DFT results

r²SCAN predicts that hexagonal In₃Hf₄ (No. 191) has an optical reflectivity R at 450 nm of 51 %, an optical reflectivity R at 550 nm of 55 %, an optical reflectivity R at 633 nm of 50 % and an optical reflectivity R at 650 nm of 50 %. r²SCAN predicts that tetragonal Al₃ZnPt₄La₂ (No. 115) has an optical reflectivity R at 450 nm of 46 %, an optical reflectivity R at 550 nm of 51 %, an optical reflectivity R at 633 nm of 59 % and an optical reflectivity R at 650 nm of 60 %. r²SCAN gives Sr2Au4ZnSn3 (P-4m2) an optical reflectivity R at 450 nm of 50 %, an optical reflectivity R at 550 nm of 64 %, an optical reflectivity R at 633 nm of 58 % and an optical reflectivity R at 650 nm of 57 %. r²SCAN predicts that La2IrIn (P4/mmm) has an optical reflectivity R at 450 nm of 51 %, an optical reflectivity R at 550 nm of 51 %, an optical reflectivity R at 633 nm of 56 % and an optical reflectivity R at 650 nm of 58 %. r²SCAN gives orthorhombic HgCa₂ (No. 62) an optical reflectivity R at 450 nm of 68 %, an optical reflectivity R at 550 nm of 67 %, an optical reflectivity R at 633 nm of 67 % and an optical reflectivity R at 650 nm of 67 %. r²SCAN predicts that orthorhombic Ni₂Zr₃Si₃ (No. 63) has an optical reflectivity R at 450 nm of 46 %, an optical reflectivity R at 550 nm of 49 %, an optical reflectivity R at 633 nm of 49 % and an optical reflectivity R at 650 nm of 49 %. r²SCAN gives tetragonal Cu₄RuSc₅ (No. 123) an optical reflectivity R at 450 nm of 36 %, an optical reflectivity R at 550 nm of 43 %, an optical reflectivity R at 633 nm of 45 % and an optical reflectivity R at 650 nm of 46 %. r²SCAN predicts that monoclinic Zn₃Pd₄Zr₂ (No. 12) has an optical reflectivity R at 450 nm of 48 %, an optical reflectivity R at 550 nm of 51 %, an optical reflectivity R at 633 nm of 53 % and an optical reflectivity R at 650 nm of 54 %.